Computed values

SbTe<sub>5</sub> [P2/m, #10], +3% equibiaxial strain in (001); HSEsol; energy relative to the unstrained cell: 7.442 meV/atom; mean in-plane stress, positive in tension: 1.224 GPa
ordered CoGa<sub>0.5</sub>Al<sub>0.5</sub> [Fm-3m, #225]; r²SCAN; electrons per atom (filled shells, Al 3p): 2.3; band centre from the Fermi level (filled shells, Al 3p): -4.75 eV